Calculated properties

When barite-type barium tetrafluoroberyllate is calculated with r²SCAN, the stiffness matrix element C44 is 5.0 GPa, the stiffness matrix element C55 is 30.6 GPa and the stiffness matrix element C66 is 23.0 GPa.
We ran r²SCAN on tetragonal Ti5N4 (I4/m) and found that its mass density is 5.19 g/cc, its signed distance to the hull of all other phases (positive above) is 13 meV per atom, its cohesive energy of the solid is 6.54 eV/atom and its electronic density of states at the Fermi level N(EF) is 0.47 per eV per atom.